Computed values

We ran DFT (r2SCAN) on tetragonal Ti2Sn (space group I4/mmm, #139) and found that its magnetic moment is 0.00 μB per formula unit. When triclinic Sn2BiF (space group P1, #1) is calculated with r2SCAN+rVV10, the magnetic moment is 0.00 μB per formula unit. We ran r2SCAN+rVV10 on tetragonal SrCuTeF (space group P4/nmm, #129) and found that its magnetic moment is 0.00 μB per formula unit. We ran MN15 on CrGaF6 (space group R-3) and found that its magnetic moment is 3.00 μB per formula unit. When Li3RhO4 (space group I4/mmm) is calculated with hybrid DFT (HSE06) (remark: another spin order may be lower), the magnetic moment is 2.15 μB per formula unit. We ran DFT (r2SCAN) on cubic Mn3ZnC (space group Pm-3m, #221) (remark: doubtful: two programs disagree under PBEsol) and found that its magnetic moment is 9.89 μB per formula unit. We ran DFT (r2SCAN) on monoclinic LiMnOF3 (space group P2_1, #4) (remark: another spin order may be lower) and found that its magnetic moment is 3.0 μB per formula unit. We ran DFT (r2SCAN) on orthorhombic La5V3O7S6 (space group Pmmn, #59) and found that its magnetic moment is 4.00 μB per formula unit. When Fe5Sn (space group P-3m1) is calculated with DFT (PBEsol), the magnetic moment is 11.13 μB per formula unit. When orthorhombic Li2PO2N (space group Cmc2_1, #36) is calculated with r2SCAN+rVV10, the magnetic moment is 0.00 μB per formula unit. When monoclinic Cu4Mn3O8 (space group C2/m, #12) is calculated with DFT (PBE), the magnetic moment is 0.00 μB per formula unit. When orthorhombic Sc2NiSi (space group Amm2, #38) is calculated with DFT (r2SCAN), the magnetic moment is 0.00 μB per formula unit. When hexagonal Ta2V3Os (space group P6_3/mmc, #194) is calculated with DFT (r2SCAN), the magnetic moment is 0.00 μB per formula unit. When monoclinic Sn2CuO2Cl2 (space group C2/m, #12) is calculated with HISS (remark: another spin order may be lower), the magnetic moment is 1.00 μB per formula unit. We ran r2SCAN+rVV10 on Mg2CrF6 (space group Pmn21) and found that its magnetic moment is 0.00 μB per formula unit. We ran DFT (r2SCAN) on orthorhombic RbScCr2O8 (space group Pnma, #62) and found that its magnetic moment is 0.00 μB per formula unit. We ran DFT (r2SCAN) on IrOs2Te6 (space group Pnma) and found that its magnetic moment is 0.00 μB per formula unit. When monoclinic LiWBr5 (space group C2/m, #12) is calculated with r2SCAN+rVV10, the magnetic moment is 0.00 μB per formula unit. We ran HSE06+D3 on Sb2Se3 (space group R-3m) and found that its magnetic moment is 0.00 μB per formula unit. We ran DFT (r2SCAN) on hexagonal CaMgB4 (space group P6/mmm, #191) and found that its magnetic moment is 0.00 μB per formula unit. We ran DFT (r2SCAN) on K2PdS2 (space group Immm) and found that its magnetic moment is 0.00 μB per formula unit. We ran DFT (r2SCAN) on tetragonal ZnIn2SiN4 (space group I-42m, #121) and found that its magnetic moment is 0.00 μB per formula unit. When cubic SrCaFePbO6 (space group F-43m, #216) is calculated with hybrid DFT (HSE06) (remark: another spin order may be lower), the magnetic moment is 4.0 μB per formula unit. We ran DFT (r2SCAN) on cubic Mg16Al13 (space group I-43m, #217) and found that its magnetic moment is 0.00 μB per formula unit. We ran DFT (PBEsol) on Fe5CoPtMn (space group P4/mmm) (remark: doubtful; another spin order may be lower) and found that its magnetic moment is 9.66 μB per formula unit. We ran r2SCAN+D3 on trigonal Eu2Bi2S5 (space group P-3m1, #164) and found that its magnetic moment is 13.98 μB per formula unit. We ran r2SCAN+U on monoclinic LiCr3O8 (space group C2/m, #12) and found that its magnetic moment is 0.00 μB per formula unit. When trigonal EuMn2P2 (space group P-3m1, #164) is calculated with HSE12s (remark: other calculations of this phase find no net moment), the magnetic moment is 17.00 μB per formula unit. We ran r2SCAN+U on CsCrMo2O8 (space group P-3m1) and found that its magnetic moment is 0.00 μB per formula unit. When monoclinic Lu6Ge4O17 (space group P2/c, #13) is calculated with hybrid DFT (HSE06), the magnetic moment is 0.00 μB per formula unit. When orthorhombic AlTeBr (space group Pnnm, #58) is calculated with r2SCAN+rVV10, the magnetic moment is 0.00 μB per formula unit. When braunite (Mn7SiO12) is calculated with vdW-DF-cx, the magnetic moment is 0.00 μB per formula unit.